Na2O4Pd3 (Immm), uniaxial strain ∥ [001]: -2% by MACE-MPA-0 (machine-learned potential) → lowest optical phonon at the zone centre (negative if imaginary) 78.15 cm⁻¹